Calculations on CdPbBi2 (I-42d) with HSE06 hybrid DFT yield a cell volume of 635.4 Å³ and a number of atoms in the cell of 16.
With DFT (PBE), we obtain for CsAcCdTe3 (Cmcm) a unit cell volume (Z = 4) of 1055 Å³.
Calculations on Be4IBrF6 (C2) with r2SCAN meta-GGA yield a unit cell volume of 406.8 Å³, a number of atoms in the cell of 24 and a volume per atom of 16.95 Å³.
Calculations on Hg3SSe2 (Cc) with PET-OMAD-S (machine-learned potential) yield a volume of the unit cell of 662.4 Å³ and a number of formula units Z of 4.
Calculations on Co3O4 (Fd-3m) with r²SCAN+U yield a cell volume V (56 atoms) of 528.6 Å³.
With HSE06 hybrid DFT, we obtain for Ti3Sn (Cmcm) a unit cell volume of 281.6 Å³ and a number of formula units Z of 4.
Calculations on BiVSe4 (P-6m2) with PBE+D3(BJ) yield a cell volume V (Z = 1) of 137.8 Å³.
With r2SCAN meta-GGA, we obtain for HfTaGe (P4/nmm) a unit cell volume of 109.1 Å³ and a number of formula units Z of 2.
With PBE0, we obtain for MgHfF6 (P312) a unit-cell volume of 108.2 Å³ and a number of formula units Z of 1.
With DFT (PBE), we obtain for magnesium molybdate (MgMoO4) (C2/m) a cell volume of 474.2 Å³, a number of atoms in the cell of 24 and a volume per atom of 19.76 Å³.
Calculations on Ca2ScNbO6 (P4/mmm) with DFT (PBEsol) yield a cell volume of 127.7 Å³ and a number of atoms in the cell of 10.
With DFT (PBE), we obtain for Ni2InSb (Pmma) a conventional cell volume (Z = 2) of 141.0 Å³ and a volume per atom of 17.62 Å³.
With DFT (PBEsol), we obtain for Mn6NiBi2 (P-62m) (remark: not the ground state) a volume of the conventional unit cell (Z = 1) of 146.1 Å³.
With r2SCAN meta-GGA, we obtain for Mo5NbRh2 (P-4m2) a cell volume (8 atoms) of 124.1 Å³.
With PET-MAD-S 1.6 (machine-learned potential), we obtain for TiGe (R-3m) a unit cell volume (hexagonal axes) of 98.34 Å³ and a number of atoms in the cell of 6.
Calculations on hexagonal close-packed thulium with MS2 yield a volume of the conventional unit cell of 57.90 Å³ and a number of atoms in the cell of 2.
Calculations on BaAl4O7 (C2/c) with rigid-ion Morse (force field) yield a unit cell volume of 632.1 Å³ and a number of atoms in the cell of 48.
Calculations on Ta5W2C7 (R-3m) with r2SCAN meta-GGA yield a unit cell volume (hexagonal axes, 42 atoms) of 457.8 Å³.
With MACE-MPA-0 (machine-learned potential), we obtain for ZnIn2Se4 (I-4) a unit cell volume (Z = 2) of 399.7 Å³.
With HSEsol, we obtain for CuMg30BSe32 (Cm) a volume of the unit cell (Z = 2) of 3238 Å³.
Calculations on W2S3Se (Cm) with PBE+D3(BJ) yield a cell volume V of 216.4 Å³ and a number of formula units Z of 2.
With SOGGA, we obtain for LaNbO4 (I41/a) a volume of the unit cell of 328.3 Å³ and a number of formula units Z of 4.
Calculations on Y2Ir6AlB3 (P-6m2) with r2SCAN meta-GGA yield a cell volume V (Z = 1) of 172.2 Å³.
Calculations on lanthanum oxytelluride (La2O2Te) (I4/mmm) with DFT (PBEsol) yield a cell volume V of 215.8 Å³, a number of atoms in the cell of 10 and a volume per atom of 21.58 Å³.
Calculations on Zn4Se2STe (I-42m) with r²SCAN-L yield a cell volume V (16 atoms) of 373.1 Å³.
Calculations on CaNbRh2 (P4/mmm) with r2SCAN meta-GGA yield a unit-cell volume (Z = 1) of 73.53 Å³.
Calculations on LiGaC (F-43m) with DFT (PBEsol) (remark: doubtful) yield a unit cell volume (12 atoms) of 120.0 Å³ and a volume per atom of 10.00 Å³.
With OFR2, we obtain for CrFe3S4 (P-43m) (remark: doubtful) a volume of the unit cell of 144.8 Å³ and a number of atoms in the cell of 8.
Calculations on monoclinic CDP (P2_1/m) with BEEF-vdW yield a volume of the conventional unit cell of 250.1 Å³ and a number of atoms in the cell of 16.
With rVV10, we obtain for nickel perrhenate (NiRe2O8) (P-3m1) a volume of the unit cell of 170.6 Å³ and a number of formula units Z of 1.
Calculations on Cr2S3Se (P3m1) with DFT-LDA yield a cell volume V (6 atoms) of 96.10 Å³.
With r2SCAN meta-GGA, we obtain for Be8Al2SiO11(BO3)F (R3m) a volume of the unit cell (hexagonal axes) of 663.4 Å³ and a number of atoms in the cell of 81.